{"compound": "Ra2Fe2O5", "space_group": "P4/mmm", "method": "r²SCAN+U shifted to the HSE06 gap", "long-wavelength refractive index": 2.18, "clamped-ion dielectric permittivity ε(∞)": 4.74, "refractive index at 589 nm": 2.28, "Δn(λ → ∞)": 0.109, "589 nm birefringence": 0.151, "photon energy hν at the 1 per micron onset of direct absorption [eV]": 3.40}